Simulation summary

a-Te0.42As0.29Ge0.16Si0.13; r²SCAN+rVV10 (remark: a learned potential made the glass; its conductivities tend to be high); minimum thermal conductivity at 300 K (Cahill-Pohl model) 0.29 W/m-K; κ_min (Cahill-Pohl, high-T limit) 0.30 W/m-K; longitudinal speed of sound 2.51 km/s; shear wave velocity 1.40 km/s
a-Ta0.64Si0.23Hf0.13O2.32; r²SCAN+rVV10 (remark: a learned potential made the glass); minimum thermal conductivity at 300 K (Cahill-Pohl model) 0.74 W/m-K; κ_min (Cahill-Pohl, high-T limit) 0.79 W/m-K; longitudinal speed of sound 3.77 km/s; shear wave velocity 2.21 km/s
amorphous Ge27As20Te53; r²SCAN+rVV10 (remark: a learned potential made the glass; its conductivities tend to be high); minimum thermal conductivity at 300 K (Cahill-Pohl model) 0.27 W/m-K; κ_min (Cahill-Pohl, high-T limit) 0.27 W/m-K; longitudinal speed of sound 2.34 km/s; shear wave velocity 1.27 km/s
a-Te0.41Se0.36As0.23; r²SCAN+rVV10 (remark: a learned potential made the glass; its conductivities tend to be high); minimum thermal conductivity at 300 K (Cahill-Pohl model) 0.24 W/m-K; κ_min (Cahill-Pohl, high-T limit) 0.24 W/m-K; longitudinal speed of sound 2.14 km/s; shear wave velocity 1.14 km/s